ZnWO3F2 in Cmcm, No. 63 by r²SCAN -> mean Bader atomic volume of zinc 9.3 Å³, mean Bader atomic volume of tungsten 8.9 Å³, mean Bader atomic volume of oxygen 14.8 Å³, mean Bader atomic volume of fluorine 12.8 Å³
FeNi2Au in Pmmm, No. 47 by r²SCAN -> mean atomic volume 13 Å³/atom